DFT results

Ag2CdGeTe4 (I-42m) (temperature: 300) was studied in Boltzmann equation in PET-MAD, on a structure that the potential relaxed and DFT didn't (remark: without scattering by electrons), where its BTE-calculated LTC along the b axis at 300 K using a machine-learning force field (MLFF) equals 1.33 W/m-K and its c-axis lattice thermal conductivity at 300 K from the Boltzmann transport equation with a machine-learned potential equals 1.27 W/m-K.
CaCuO2 (P4/mmm) (temperature: 300) was studied in Boltzmann equation in PET-OMat, on a structure that the potential relaxed and DFT didn't (remark: without scattering by spins), where its BTE-calculated LTC along the b axis at 300 K using a machine-learning force field (MLFF) equals 8.26 W/m-K and its c-axis lattice thermal conductivity at 300 K from the Boltzmann transport equation with a machine-learned potential equals 4.29 W/m-K.
Within Boltzmann equation in PET-OMat, on a structure that the potential relaxed and DFT didn't, LaCrSbO6 (Cc) (temperature: 300) (remark: without scattering by spins) is found to have a BTE-calculated LTC along the b axis at 300 K using a machine-learning force field (MLFF) of 3.29 W/m-K and a c-axis lattice thermal conductivity at 300 K from the Boltzmann transport equation with a machine-learned potential of 2.97 W/m-K.
Within Boltzmann equation in PET-OMat, on a structure that the potential relaxed and DFT didn't, Mn$_3$(AsO$_4$)$_2$ (manganese(II) arsenate) (I$\bar{4}$, #82) (temperature: 300) (remark: without scattering by spins) is found to have a BTE-calculated LTC along the b axis at 300 K using a machine-learning force field (MLFF) of 1.80 W/m-K and a c-axis lattice thermal conductivity at 300 K from the Boltzmann transport equation with a machine-learned potential of 1.11 W/m-K.